At the r2SCAN level, Tl3Dy5 (space group #193) shows a mean atoms-in-molecules (AIM) charge on Dy of 1.23 e and a mean atoms-in-molecules (AIM) charge on Tl of -2.05 e. According to r2SCAN, Ga4B6O15 (space group #146) has a NLO coefficient d_powder of 1.05 pm/V, a maximum SHG coefficient d for parallel pump and harmonic polarizations of 1.30 pm/V and a nonlinear optical Miller delta δM of 0.188 pm/V.